DFT results

Na₂O₂Pd [R3̄m] by r²SCAN => lowest optical phonon at the zone centre (negative if imaginary) 118.2 cm⁻¹
Fe₁₄GeMo [Cmmm] by r²SCAN+SOC => spin magnetisation 2.12 T